With r²SCAN+rVV10, we obtain for TiN(100)/NaTmS₂(10-11) (remark: this method failed a lab check: work of separation) a work per unit area to separate the interface into two free surfaces of 0.491 J m-2. Calculations on CaWO₄(112) (scheelite type) with an Ir(001) overlayer with r²SCAN+rVV10 (remark: this method failed a lab check: a work of adhesion's change between two substrates) yield a reversible work per unit area to separate the interface into two free surfaces of 1.03 J m-2, an adhesion energy Wad (capped at twice the metal's surface energy) of 1.03 J m-2 and a wetting angle θ of 135 degrees. Calculations on MoO₃(100)/BaI₂(100) with r²SCAN+rVV10 yield a work per unit area to separate the interface into two free surfaces of 0.16 J m-2, a shortest nearest-neighbour distance across the interface of 3.21 Å and a dipole-induced potential shift at the interface of 0.33 eV. Calculations on P21/m V2O5(001) on R3m MoS2(0001) with r²SCAN+rVV10 yield a work per unit area to separate the interface into two free surfaces of 0.209 J m-2, a shortest nearest-neighbour distance across the interface of 2.77 Å and a dipole-induced potential shift at the interface of 1.69 eV. Calculations on CaF₂(111)/RbTmS₂(0001) with r²SCAN+rVV10 yield a work per unit area to separate the interface into two free surfaces of 0.205 J m-2, a shortest nearest-neighbour distance across the interface of 3.09 Å and a dipole-induced potential shift at the interface of 0.439 eV. Calculations on Zr(0001)/Ir₂P(111), fit 2 with r²SCAN+rVV10 yield a work per unit area to separate the interface into two free surfaces of 4.71 J m-2, a shortest nearest-neighbour distance across the interface of 2.51 Å and a work function of the film minus that of the substrate of -0.824 eV. Calculations on MnPd(101)/Hf(0001) with r²SCAN+rVV10 yield a work per unit area to separate the interface into two free surfaces of 3.82 J m-2, a shortest nearest-neighbour distance across the interface of 2.61 Å and a work function of the film minus that of the substrate of 0.131 eV. Calculations on Fm-3m ScSb(100) on Fm-3m NaBr(100) with r²SCAN+rVV10 (remark: this method failed a lab check: work of separation) yield a work per unit area to separate the interface into two free surfaces of 0.629 J m-2. Calculations on AlInN₂(010) [wurtzite (10-10)]/ZnGa₂S₄(100) with r²SCAN+rVV10 yield a work per unit area to separate the interface into two free surfaces of 0.829 J m-2, a shortest nearest-neighbour distance across the interface of 1.78 Å and a dipole-induced potential shift at the interface of -1.64 eV. With r²SCAN+rVV10, we obtain for Sr₃Sn₂O₇(100)/Cu₂ZnSnSe₄(100) a work per unit area to separate the interface into two free surfaces of 0.39 J m-2, a shortest nearest-neighbour distance across the interface of 1.98 Å and a dipole-induced potential shift at the interface of -2.16 eV. With r²SCAN+rVV10, we obtain for fcc Co(100)/B(01-12), fit 2 (remark: this method failed a lab check: work of separation) a work per unit area to separate the interface into two free surfaces of 4.29 J m-2. Calculations on AuSn(10-10)/TaN(10-10) (P-6m2) with r²SCAN+rVV10 yield a work per unit area to separate the interface into two free surfaces of 1.01 J m-2, a shortest nearest-neighbour distance across the interface of 2.23 Å and a work function of the film minus that of the substrate of -1.06 eV. With r²SCAN+rVV10, we obtain for Ni₂Si(101)/Co₂Si(101), fit 2 a work per unit area to separate the interface into two free surfaces of 5.60 J m-2, a shortest nearest-neighbour distance across the interface of 2.25 Å and a work function of the film minus that of the substrate of 0.0188 eV. Calculations on CaO₂(001)/WO₃(001) with r²SCAN+rVV10 yield a work per unit area to separate the interface into two free surfaces of 0.348 J m-2, a shortest nearest-neighbour distance across the interface of 2.51 Å and a dipole-induced potential shift at the interface of -1.07 eV. With r²SCAN+rVV10, we obtain for ScRh₃(110)/Bi₂Te₃(0001) (remark: this method failed a lab check: work of separation) a work per unit area to separate the interface into two free surfaces of 2.31 J m-2. Calculations on InP(100)/PbS(100) with r²SCAN+rVV10 yield a work per unit area to separate the interface into two free surfaces of 0.790 J m-2, a shortest nearest-neighbour distance across the interface of 2.75 Å and a dipole-induced potential shift at the interface of 0.535 eV. With r²SCAN+rVV10, we obtain for F-43m AgI(110) on Pmn21 AgCd2GaS4(100) a work per unit area to separate the interface into two free surfaces of 0.31 J m-2, a shortest nearest-neighbour distance across the interface of 2.46 Å and a dipole-induced potential shift at the interface of 0.38 eV. With r²SCAN+rVV10, we obtain for rhombohedral Ga₂O₃(0001)/RuP₂(010) a work per unit area to separate the interface into two free surfaces of 0.54 J m-2, a shortest nearest-neighbour distance across the interface of 1.64 Å and a dipole-induced potential shift at the interface of -1.61 eV. Calculations on Pmmn Cu3Al(001) on C2/c Pd5B2(100) with r²SCAN+rVV10 yield a work per unit area to separate the interface into two free surfaces of 3.16 J m-2, a shortest nearest-neighbour distance across the interface of 2.39 Å and a work function of the film minus that of the substrate of -0.46 eV. With r²SCAN+rVV10, we obtain for PbI₂(0001) [4H polytype]/Ag₃PSe₄(010) a work per unit area to separate the interface into two free surfaces of 0.208 J m-2, a shortest nearest-neighbour distance across the interface of 3.72 Å and a dipole-induced potential shift at the interface of -0.125 eV. Calculations on TaN(10-10) (P-6m2)/Mg₂SiO₄(100) with r²SCAN+rVV10 (remark: this method failed a lab check: work of separation) yield a work per unit area to separate the interface into two free surfaces of 0.99 J m-2. With r²SCAN+rVV10, we obtain for P63/mmc Tb(0001) on Imma Zn2SnO4(101) [spinel (111)] (remark: this method failed a lab check: work of separation) a work per unit area to separate the interface into two free surfaces of 2.95 J m-2. With r²SCAN+rVV10, we obtain for Bi₂Te₃(0001)/BaMg₂As₂(0001) a work per unit area to separate the interface into two free surfaces of 0.483 J m-2, a shortest nearest-neighbour distance across the interface of 2.94 Å and a dipole-induced potential shift at the interface of 0.450 eV. With r²SCAN+rVV10, we obtain for NbAs(101)/Mo(110) a work per unit area to separate the interface into two free surfaces of 4.25 J m-2, a shortest nearest-neighbour distance across the interface of 2.50 Å and a work function of the film minus that of the substrate of -0.233 eV.